ErCr6Ge6 (P6/mmm, hexagonal) was studied in DFT (PBE), where its volume of the unit cell (Z = 1) equals 186.8 Å³.

Within r2SCAN meta-GGA, ZrTiPd2Si4 (Pm, monoclinic) is found to have a unit-cell volume of 125.3 Å³ and a number of formula units Z of 1.

MgZnPb2As4 (I-4, tetragonal) was studied in r2SCAN meta-GGA, where its unit-cell volume equals 446.7 Å³, its number of formula units Z equals 2 and its volume per atom equals 27.92 Å³.

MgRh4Al3 (P4/mmm, tetragonal) was studied in r2SCAN meta-GGA, where its conventional cell volume equals 108.3 Å³, its number of atoms in the cell equals 8 and its volume per atom equals 13.54 Å³.